crystal	space group	method	result
CuAu-ordered AlInAs2	P-4m2	LAK	cell volume 106.0 Å³; number of atoms in the cell 4; volume per atom 26.49 Å³
HgBe5I12	C2	r²SCAN	cell volume 1407 Å³; number of formula units Z 2; volume per atom 39.07 Å³
Hf3 Pt1	Pm-3n	PBEsol	cell volume 152.0 Å³; number of atoms in the cell 8
ST12 Ge	-	PET-MAD-S 1.6 (machine-learned potential)	cell volume (12 atoms) 250.2 Å³; volume per atom 20.85 Å³